Computed values

Within r²SCAN+rVV10, Tl$_2$PdAs$_2$Se$_5$ (No. 15) (temperature: 300) is found to have a lattice contribution to the thermal conductivity at 300 K, maximized over direction (Boltzmann equation, r2SCAN functional) of 0.61 W/(m·K), a direction-averaged phonon thermal conductivity of the isotopically pure crystal at 300 K from the Boltzmann transport equation with r2SCAN of 0.48 W/(m·K), a proportion of heat-carrying phonon scattering due to four-phonon interactions in an r2SCAN BTE calculation at 300 K of 17.4 %, a κ-weighted median phonon MFP (r2SCAN, BTE, 300 K) of 10.7 nm, a κ$_{lat}$ along the a axis at 300 K from the phonon Boltzmann equation in r2SCAN of 0.43 W/(m·K) and a BTE-calculated b-direction phonon thermal conductivity κ$_{ph}$ at 300 K in r2SCAN of 0.45 W/(m·K).

Cu$_3$Au$_3$Nb$_2$Se$_8$ (No. 160) (temperature: 300) was studied in r2SCAN meta-GGA, where its lattice contribution to the thermal conductivity at 300 K, maximized over direction (Boltzmann equation, r2SCAN functional) equals 0.67 W/(m·K), its direction-averaged phonon thermal conductivity of the isotopically pure crystal at 300 K from the Boltzmann transport equation with r2SCAN equals 0.58 W/(m·K), its proportion of heat-carrying phonon scattering due to four-phonon interactions in an r2SCAN BTE calculation at 300 K equals 32.0 %, its κ-weighted median phonon MFP (r2SCAN, BTE, 300 K) equals 17.8 nm, its κ$_{lat}$ along the a axis at 300 K from the phonon Boltzmann equation in r2SCAN equals 0.53 W/(m·K) and its BTE-calculated b-direction phonon thermal conductivity κ$_{ph}$ at 300 K in r2SCAN equals 0.53 W/(m·K).

Within r2SCAN meta-GGA, GdYCu$_2$O$_4$ (No. 164) (temperature: 300) (remark: without scattering by spins) is found to have a lattice contribution to the thermal conductivity at 300 K, maximized over direction (Boltzmann equation, r2SCAN functional) of 16.04 W/(m·K), a direction-averaged phonon thermal conductivity of the isotopically pure crystal at 300 K from the Boltzmann transport equation with r2SCAN of 15.28 W/(m·K), a κ$_{lat}$ along the a axis at 300 K from the phonon Boltzmann equation in r2SCAN of 14.50 W/(m·K), a BTE-calculated b-direction phonon thermal conductivity κ$_{ph}$ at 300 K in r2SCAN of 14.50 W/(m·K) and a c-axis κ$_{lat}$ at 300 K from first-principles Boltzmann transport (r²SCAN) of 16.04 W/(m·K).

Within r2SCAN meta-GGA, CeTh$_7$O$_{16}$ (No. 225) (temperature: 300) is found to have a lattice contribution to the thermal conductivity at 300 K, maximized over direction (Boltzmann equation, r2SCAN functional) of 10.40 W/(m·K), a direction-averaged phonon thermal conductivity of the isotopically pure crystal at 300 K from the Boltzmann transport equation with r2SCAN of 10.41 W/(m·K), a proportion of heat-carrying phonon scattering due to four-phonon interactions in an r2SCAN BTE calculation at 300 K of 3.5 %, a κ-weighted median phonon MFP (r2SCAN, BTE, 300 K) of 37.0 nm, a κ$_{lat}$ along the a axis at 300 K from the phonon Boltzmann equation in r2SCAN of 10.40 W/(m·K) and a BTE-calculated b-direction phonon thermal conductivity κ$_{ph}$ at 300 K in r2SCAN of 10.40 W/(m·K).